compound & symmetry & case & theory & remark & result \\
\hline
Sc$_3$Hf$_3$MnTe$_2$ & P$\bar{6}$2m & - & r²SCAN & - & volume 22 Å³ per atom \\
Mn$_3$SnGe$_2$ & P6/mmm & indium atom occupying a germanium lattice site (In$_\text{Ge}$), site fraction 1/12 & AM05 & doubtful: it includes the strain energy of another functional's geometry & substitution energy 1.3 eV \\
YRh & Cmcm & - & r²SCAN & - & field gradient Vzz (Y) 1.64 ×10²¹ V/m²; field gradient's asymmetry (Y) 0.75; field gradient Vzz (Rh) 4.70 ×10²¹ V/m²; field gradient's asymmetry (Rh) 0.04 \\
Na3AlS3 & P21/c & - & r²SCAN & - & elastic constant (C46) 4.7 GPa \\
Fe$_3$Co$_3$Ni$_2$ & Immm & - & r²SCAN & - & volume 11 Å³ per atom \\
Y$_2$CoRhGa$_4$ & Amm2 & - & r²SCAN & - & net moment 0.0 μB per atom \\
HgCdTeS & R3m & - & r2SCAN+rVV10 & - & mean Bader basin volume (Hg) 27.3 Å³; mean Bader basin volume (Cd) 22.7 Å³; mean Bader basin volume (Te) 38.2 Å³; mean Bader basin volume (S) 30.7 Å³ \\
ZrSi(001)/AlN(10$\bar{1}$0) interface & - & - & r2SCAN+rVV10 with HSE06 band edges & this method failed a lab check: a barrier's change between two metals on one substrate & electron barrier 2.29 eV; hole barrier 3.36 eV \\
TaTcIrAl & P$\bar{4}$3m & - & MS1 & - & density of states within about 0.4 eV of the Fermi level 0.225 states/eV per atom; energy relative to the F-43m order 34.13 meV/atom \\
LiPbPaS$_4$ & Imma & - & r2SCAN+rVV10 & - & calculated band gap 1.3 eV \\
Zr$_4$FeNiAs$_2$ & Pm & - & r²SCAN & - & electrons per atom (filled shells, As 4s) 1.5; band centre from the Fermi level (filled shells, As 4s) -11.98 eV; electrons per atom (filled shells, As 4p) 3.8; band centre from the Fermi level (filled shells, As 4p) -4.11 eV \\
Bi$_2$ZnO$_6$ & P4$_2$/mnm & - & r²SCAN & - & net moment 0.0 μB per atom \\